DFT results

At the r2SCAN level, MgSrBaTeO$_6$ (F$\bar{4}$3m, No. 216) shows a largest electro-optic tensor element r$_{ij}$ of 1.09 pm/V, a largest EO figure of merit n³r of 7.47 pm/V, a highest n³r normalized by the relative permittivity in the field direction of 0.44 pm/V and an index of refraction of 1.898.
According to r2SCAN, PdBaTeO$_6$ (P312, No. 149) has a largest electro-optic tensor element r$_{ij}$ of 1.23 pm/V, a largest EO figure of merit n³r of 13.1 pm/V and a highest n³r normalized by the relative permittivity in the field direction of 1.15 pm/V.